high tridymite (silicon dioxide) | DFT-PBE | cell volume 207.9 Å³ | number of formula units Z 4
Ho3Ni6Ga2 [Im-3m] | DFT-PBE | unit cell volume 694.3 Å³ | number of formula units Z 4
orthorhombic bismuth tantalate (BiTaO4) [Cmmm] | PET-OMAD-S (machine-learned potential) | volume of the unit cell (12 atoms) 169.1 Å³ | volume per atom 14.10 Å³
cubic copper (Cu) [Im-3m] | DFT-r2SCAN | conventional cell volume (2 atoms) 22.96 Å³ | volume per atom 11.48 Å³
tetragonal BiIr3TiZr2Sb2 [I-4m2] | DFT-r2SCAN | unit cell volume (18 atoms) 376.9 Å³
tetragonal Be2CaGe2 [P4/nmm] | MACE-MPA-0 (machine-learned potential) | volume of the unit cell (Z = 2) 161.1 Å³
orthorhombic WTa9 [Cmmm] | r²SCAN+rVV10 | unit cell volume (60 atoms) 1082 Å³ | volume per atom 18.03 Å³
hexagonal Ta4C3N [P6_3/mmc] | DFT-r2SCAN | unit cell volume 176.5 Å³ | number of formula units Z 2 | volume per atom 11.03 Å³
rhombohedral dicalcium nitride (Ca2N) [R-3m] | PBE+D3(BJ) | volume of the unit cell (hexagonal axes) 207.2 Å³ | number of formula units Z 3
Cs7Cu2Cl11 [P-1] | r²SCAN+rVV10 | volume of the conventional unit cell 615.4 Å³ | number of formula units Z 1
cubic GaIr7 [Fm-3m] | r²SCAN+rVV10 | volume of the unit cell 449.7 Å³ | number of formula units Z 4
tetragonal vanadium disulfide (VS2) [P4_2/mnm] | DFT-PBEsol | unit cell volume (6 atoms) 100.1 Å³ | volume per atom 16.68 Å³
monoclinic TaAu3Te4 [P2/m] | r²SCAN+rVV10 | conventional cell volume (16 atoms) 439.5 Å³
monoclinic BeK2SiS4 [C2] | DFT-r2SCAN | conventional cell volume (16 atoms) 390.6 Å³ | volume per atom 24.41 Å³
La2ZnO4 [Cmce] | DFT-r2SCAN | conventional cell volume 392.8 Å³ | number of atoms in the cell 28
Mg3CdO4 [P3m1] | PET-OMAD-S (machine-learned potential) | cell volume (8 atoms) 103.6 Å³ | volume per atom 12.95 Å³